First-principles data

rhombohedral Fe₁₂As₅ (R32, no. 155) was studied in r2SCAN+rVV10, where its principal plasma energy ratio ħω_p,mid/ħω_p,max equals 0.64, its α_sol (flat surface) equals 41 %, its T_vis (daylight, 10 nm thick film) equals 24 %, its −ε_1/ε_2 at 633 nm equals 0.09, its reflectance (633 nm) equals 56 % and its reflectance difference between polarizations at 633 nm equals 2 points. Within r2SCAN+rVV10, tetragonal SrNi₄Sn₂ (I4/mcm, no. 140) is found to have a principal plasma energy ratio ħω_p,mid/ħω_p,max of 0.79, an α_sol (flat surface) of 45 %, a T_vis (daylight, 200 nm thick film) of 0.00 %, a −ε_1/ε_2 at 555 nm of 0.00, a reflectance (555 nm) of 40 % and a reflectance difference between polarizations at 555 nm of 6 points. Within r2SCAN+rVV10, tetragonal Ti₄MnBi₂ (I4/mcm, no. 140) is found to have a principal plasma energy ratio ħω_p,mid/ħω_p,max of 0.43, an α_sol (flat surface) of 47 %, a T_vis (daylight, 10 nm thick film) of 20 %, a −ε_1/ε_2 at 633 nm of 0.00, a reflectance (633 nm) of 53 % and a reflectance difference between polarizations at 633 nm of 2 points.